{"formula": "C10H13NO3", "sg": "P-1", "xc": "r²SCAN+rVV10", "energy above hull [meV/atom]": 163, "cohesive energy [eV/atom]": 4.77, "density [g/cm³]": 1.40}
{"formula": "KCd2Cl5 (potassium cadmium chloride)", "sg": "Cmcm", "xc": "r²SCAN+rVV10", "energy above hull [meV/atom]": 36, "cohesive energy [eV/atom]": 2.90, "density [g/cm³]": 3.56}